First-principles data

According to r2SCAN meta-GGA, tetragonal Ce1 Ge2 Ru2 (I4/mmm, tetragonal) has a 5d orbital population per Ce atom (occupied states) of 2.1, a band center ε_5d − E$_{F}$ of occupied Ce states of -2.60 eV, a 4f orbital population per Ce atom (occupied states) of 1.1, a band center ε_4f − E$_{F}$ of occupied Ce states of -0.51 eV, a 4d orbital population per Ru atom (occupied states) of 7.4 and a band center ε_4d − E$_{F}$ of occupied Ru states of -2.26 eV.

According to r2SCAN meta-GGA, hexagonal Ni5 Sc1 (P6/mmm, hexagonal) has a 3d orbital population per Sc atom (occupied states) of 1.8, a band center ε_3d − E$_{F}$ of occupied Sc states of -2.50 eV, a 3d orbital population per Ni atom (occupied states) of 8.8 and a band center ε_3d − E$_{F}$ of occupied Ni states of -2.09 eV.

According to r2SCAN+rVV10, monoclinic Mn(SCN)$_{2}$ (manganese(II) thiocyanate) (C2/m, monoclinic) has a 3p orbital population per S atom (occupied states) of 4.3 and a barycentre of the filled part of the S 3p band referenced to the valence band edge E$_{v}$ of -3.40 eV.

According to r2SCAN+rVV10, Cd(NH3)2B6O10N2H6 (Fdd2) has a 4d orbital population per Cd atom (occupied states) of 10, a barycentre of the filled part of the Cd 4d band referenced to the valence band edge E$_{v}$ of -6.06 eV, a 2p orbital population per B atom (occupied states) of 1.1, a barycentre of the filled part of the B 2p band referenced to the valence band edge E$_{v}$ of -5.35 eV, a 2p orbital population per O atom (occupied states) of 4.9 and a barycentre of the filled part of the O 2p band referenced to the valence band edge E$_{v}$ of -3.10 eV.

At the r2SCAN meta-GGA level, NiRuSb4 (P2/m) shows a 3d orbital population per Ni atom (occupied states) of 8.9, a band center ε_3d − E$_{F}$ of occupied Ni states of -2.62 eV, a 4d orbital population per Ru atom (occupied states) of 7.6, a band center ε_4d − E$_{F}$ of occupied Ru states of -2.58 eV, a 5s orbital population per Sb atom (occupied states) of 1.7 and a band center ε_5s − E$_{F}$ of occupied Sb states of -9.66 eV.

At the r2SCAN meta-GGA level, Ra3In2O5Br2 (I4/mmm) shows a 4p orbital population per Br atom (occupied states) of 5.7 and a barycentre of the filled part of the Br 4p band referenced to the valence band edge E$_{v}$ of -1.99 eV.

According to r2SCAN meta-GGA, tetragonal Al1 B2 Fe5 Sc2 (P4/mbm, tetragonal) has a 3d orbital population per Sc atom (occupied states) of 2.0, a band center ε_3d − E$_{F}$ of occupied Sc states of -2.27 eV, a 3d orbital population per Fe atom (occupied states) of 6.8, a band center ε_3d − E$_{F}$ of occupied Fe states of -2.51 eV, a 3p orbital population per Al atom (occupied states) of 2.6 and a band center ε_3p − E$_{F}$ of occupied Al states of -3.19 eV.

At the r2SCAN meta-GGA level, MgZrNi2Sb2 (I-42d) shows a 5p orbital population per Sb atom (occupied states) of 4.0 and a barycentre of the filled part of the Sb 5p band referenced to the valence band edge E$_{v}$ of -3.79 eV.

According to r2SCAN meta-GGA, monoclinic As4 Hf2 Pd4 V1 (Pm, monoclinic) has a 4s orbital population per As atom (occupied states) of 1.6, a band center ε_4s − E$_{F}$ of occupied As states of -11.95 eV, a 4p orbital population per As atom (occupied states) of 3.7 and a band center ε_4p − E$_{F}$ of occupied As states of -4.11 eV.

According to r2SCAN meta-GGA, monoclinic Ca2 Ge2 Mn2 N1 (C2/m, monoclinic) has a 3d orbital population per Mn atom (occupied states) of 5.6, a band center ε_3d − E$_{F}$ of occupied Mn states of -2.77 eV, a 4s orbital population per Ge atom (occupied states) of 1.5, a band center ε_4s − E$_{F}$ of occupied Ge states of -8.67 eV, a 4p orbital population per Ge atom (occupied states) of 3.6 and a band center ε_4p − E$_{F}$ of occupied Ge states of -2.45 eV.

At the r2SCAN meta-GGA level, tetragonal Ga1 Ta1 Zn2 (P4/mmm, tetragonal) shows a 5d orbital population per Ta atom (occupied states) of 4.8, a band center ε_5d − E$_{F}$ of occupied Ta states of -2.66 eV, a 3d orbital population per Zn atom (occupied states) of 9.9, a band center ε_3d − E$_{F}$ of occupied Zn states of -7.93 eV, a 4s orbital population per Ga atom (occupied states) of 1.3 and a band center ε_4s − E$_{F}$ of occupied Ga states of -7.67 eV.

According to r2SCAN meta-GGA, orthorhombic Fe6 Ga6 Tm1 (Immm, orthorhombic) has a 4p orbital population per Ga atom (occupied states) of 2.3 and a band center ε_4p − E$_{F}$ of occupied Ga states of -3.55 eV.

According to r2SCAN meta-GGA, orthorhombic Ga3 Hf2 Zn1 (Cmmm, orthorhombic) has a 5d orbital population per Hf atom (occupied states) of 3.3, a band center ε_5d − E$_{F}$ of occupied Hf states of -2.40 eV, a 3d orbital population per Zn atom (occupied states) of 9.9, a band center ε_3d − E$_{F}$ of occupied Zn states of -7.63 eV, a 4s orbital population per Ga atom (occupied states) of 1.1 and a band center ε_4s − E$_{F}$ of occupied Ga states of -6.82 eV.

According to r2SCAN meta-GGA, trigonal ordered Ba$_{0.5}$Ca$_{0.5}$AuGa (P$\bar{3}$m1, trigonal) has a 5p orbital population per Ba atom (occupied states) of 6.0, a band center ε_5p − E$_{F}$ of occupied Ba states of -13.87 eV, a 5d orbital population per Au atom (occupied states) of 9.7, a band center ε_5d − E$_{F}$ of occupied Au states of -4.71 eV, a 4s orbital population per Ga atom (occupied states) of 1.6 and a band center ε_4s − E$_{F}$ of occupied Ga states of -6.06 eV.

At the r2SCAN meta-GGA level, monoclinic Ir1 La6 Rh2 (P2$_{1}$/c, monoclinic) shows a 5d orbital population per Ir atom (occupied states) of 7.9 and a band center ε_5d − E$_{F}$ of occupied Ir states of -3.05 eV.

According to r2SCAN meta-GGA, orthorhombic Al1 Pt2 Rh1 Sn2 Y3 (Amm2, orthorhombic) has a 4d orbital population per Y atom (occupied states) of 2.1, a band center ε_4d − E$_{F}$ of occupied Y states of -2.66 eV, a 4d orbital population per Rh atom (occupied states) of 8.5, a band center ε_4d − E$_{F}$ of occupied Rh states of -2.56 eV, a 5d orbital population per Pt atom (occupied states) of 9.0 and a band center ε_5d − E$_{F}$ of occupied Pt states of -3.52 eV.

According to r2SCAN meta-GGA, NaGdRe4O16·4H2O (P-4n2) has a 5d orbital population per Gd atom (occupied states) of 1.1, a barycentre of the filled part of the Gd 5d band referenced to the valence band edge E$_{v}$ of -2.92 eV, a 4f orbital population per Gd atom (occupied states) of 7.0, a barycentre of the filled part of the Gd 4f band referenced to the valence band edge E$_{v}$ of -1.86 eV, a 5d orbital population per Re atom (occupied states) of 3.9 and a barycentre of the filled part of the Re 5d band referenced to the valence band edge E$_{v}$ of -3.96 eV.

At the r2SCAN meta-GGA level, tetragonal Cu1 Rh2 Sn1 (P4/mmm, tetragonal) shows a 4d orbital population per Rh atom (occupied states) of 8.6, a band center ε_4d − E$_{F}$ of occupied Rh states of -2.41 eV, a 3d orbital population per Cu atom (occupied states) of 9.7, a band center ε_3d − E$_{F}$ of occupied Cu states of -2.25 eV, a 5s orbital population per Sn atom (occupied states) of 1.3 and a band center ε_5s − E$_{F}$ of occupied Sn states of -8.71 eV.

According to r2SCAN+U, orthorhombic Ba2 O6 Ta1 Ti1 (Immm, orthorhombic) has a 2p orbital population per O atom (occupied states) of 5.0 and a barycentre of the filled part of the O 2p band referenced to the valence band edge E$_{v}$ of -4.48 eV.

According to r2SCAN meta-GGA, cubic Cr1 Fe1 Ge1 Ru1 (F$\bar{4}$3m, cubic) has a 3d orbital population per Cr atom (occupied states) of 5.0, a band center ε_3d − E$_{F}$ of occupied Cr states of -2.32 eV, a 3d orbital population per Fe atom (occupied states) of 7.0, a band center ε_3d − E$_{F}$ of occupied Fe states of -1.91 eV, a 4d orbital population per Ru atom (occupied states) of 7.5 and a band center ε_4d − E$_{F}$ of occupied Ru states of -3.27 eV.

At the r2SCAN+rVV10 level, orthorhombic C$_{4}$H$_{10}$O$_{2}$SSn (Pnma, orthorhombic) shows a 2p orbital population per C atom (occupied states) of 3.0, a barycentre of the filled part of the C 2p band referenced to the valence band edge E$_{v}$ of -4.21 eV, a 2p orbital population per O atom (occupied states) of 4.7, a barycentre of the filled part of the O 2p band referenced to the valence band edge E$_{v}$ of -3.69 eV, a 3p orbital population per S atom (occupied states) of 4.6 and a barycentre of the filled part of the S 3p band referenced to the valence band edge E$_{v}$ of -1.59 eV.

According to r2SCAN meta-GGA, Cs2ScTe3O12 (R-3m) has a 5p orbital population per Te atom (occupied states) of 1.2, a band center ε_5p − E$_{F}$ of occupied Te states of -5.53 eV, a 2p orbital population per O atom (occupied states) of 5.0 and a band center ε_2p − E$_{F}$ of occupied O states of -2.19 eV.

At the r2SCAN+U level, rhombohedral Bi1 Fe1 Ni2 O6 (R3, rhombohedral) shows a 6s orbital population per Bi atom (occupied states) of 1.1, a barycentre of the filled part of the Bi 6s band referenced to the valence band edge E$_{v}$ of -9.43 eV, a 6p orbital population per Bi atom (occupied states) of 1.1, a barycentre of the filled part of the Bi 6p band referenced to the valence band edge E$_{v}$ of -4.79 eV, a 3d orbital population per Ni atom (occupied states) of 8.2 and a barycentre of the filled part of the Ni 3d band referenced to the valence band edge E$_{v}$ of -2.58 eV.

At the r2SCAN meta-GGA level, orthorhombic Ge1 N1 Zr3 (Cmcm, orthorhombic) shows a 4d orbital population per Zr atom (occupied states) of 2.9, a band center ε_4d − E$_{F}$ of occupied Zr states of -2.20 eV, a 4s orbital population per Ge atom (occupied states) of 1.3, a band center ε_4s − E$_{F}$ of occupied Ge states of -9.00 eV, a 4p orbital population per Ge atom (occupied states) of 3.1 and a band center ε_4p − E$_{F}$ of occupied Ge states of -2.78 eV.

At the r2SCAN meta-GGA level, hexagonal Ag1 Dy1 Pb1 (P6$_{3}$mc, hexagonal) shows a 5d orbital population per Dy atom (occupied states) of 2.1, a band center ε_5d − E$_{F}$ of occupied Dy states of -2.49 eV, a 4d orbital population per Ag atom (occupied states) of 9.7, a band center ε_4d − E$_{F}$ of occupied Ag states of -5.55 eV, a 6s orbital population per Pb atom (occupied states) of 1.5 and a band center ε_6s − E$_{F}$ of occupied Pb states of -9.42 eV.

According to r2SCAN+U, MnP2O7 (P-1) has a 3d orbital population per Mn atom (occupied states) of 4.7, a barycentre of the filled part of the Mn 3d band referenced to the valence band edge E$_{v}$ of -4.14 eV, a 3p orbital population per P atom (occupied states) of 1.1, a barycentre of the filled part of the P 3p band referenced to the valence band edge E$_{v}$ of -5.39 eV, a 2p orbital population per O atom (occupied states) of 5.0 and a barycentre of the filled part of the O 2p band referenced to the valence band edge E$_{v}$ of -2.96 eV.

At the r2SCAN meta-GGA level, LaAcNb2O8 (I-4) shows a 5f orbital population per Ac atom (occupied states) of 0.4, a barycentre of the filled part of the Ac 5f band referenced to the valence band edge E$_{v}$ of -1.79 eV, a 4d orbital population per Nb atom (occupied states) of 2.6, a barycentre of the filled part of the Nb 4d band referenced to the valence band edge E$_{v}$ of -2.93 eV, a 2p orbital population per O atom (occupied states) of 4.8 and a barycentre of the filled part of the O 2p band referenced to the valence band edge E$_{v}$ of -1.74 eV.

At the r2SCAN+rVV10 level, trigonal Cl6 Cs1 Hg1 Ta1 (P312, trigonal) shows a 5p orbital population per Cs atom (occupied states) of 6.0, a barycentre of the filled part of the Cs 5p band referenced to the valence band edge E$_{v}$ of -7.76 eV, a 5d orbital population per Hg atom (occupied states) of 10, a barycentre of the filled part of the Hg 5d band referenced to the valence band edge E$_{v}$ of -4.04 eV, a 5d orbital population per Ta atom (occupied states) of 3.3 and a 3p orbital population per Cl atom (occupied states) of 5.4.

At the r2SCAN meta-GGA level, monoclinic Cr6 Mo2 V1 (C2/m, monoclinic) shows a 3d orbital population per V atom (occupied states) of 3.9, a band center ε_3d − E$_{F}$ of occupied V states of -1.60 eV, a 4d orbital population per Mo atom (occupied states) of 5.4, a band center ε_4d − E$_{F}$ of occupied Mo states of -2.44 eV, a 3d orbital population per Cr atom (occupied states) of 5.0 and a band center ε_3d − E$_{F}$ of occupied Cr states of -2.12 eV.

At the r2SCAN meta-GGA level, monoclinic O12 P4 Ti1 (C2/c, monoclinic) shows a 3d orbital population per Ti atom (occupied states) of 1.9, a barycentre of the filled part of the Ti 3d band referenced to the valence band edge E$_{v}$ of -4.36 eV, a 3p orbital population per P atom (occupied states) of 1.1, a barycentre of the filled part of the P 3p band referenced to the valence band edge E$_{v}$ of -6.08 eV, a 2p orbital population per O atom (occupied states) of 5.0 and a barycentre of the filled part of the O 2p band referenced to the valence band edge E$_{v}$ of -3.25 eV.

At the r2SCAN+rVV10 level, triclinic C$_{16}$H$_{26}$N$_{2}$O$_{7}$ (P1, triclinic) shows a 2p orbital population per N atom (occupied states) of 3.7 and a barycentre of the filled part of the N 2p band referenced to the valence band edge E$_{v}$ of -5.33 eV.

At the r2SCAN meta-GGA level, orthorhombic Au2 La3 Pd1 (Cmmm, orthorhombic) shows a 5d orbital population per La atom (occupied states) of 2.2, a band center ε_5d − E$_{F}$ of occupied La states of -2.31 eV, a 4f orbital population per La atom (occupied states) of 0.2, a band center ε_4f − E$_{F}$ of occupied La states of -2.07 eV, a 4d orbital population per Pd atom (occupied states) of 9.2 and a band center ε_4d − E$_{F}$ of occupied Pd states of -3.17 eV.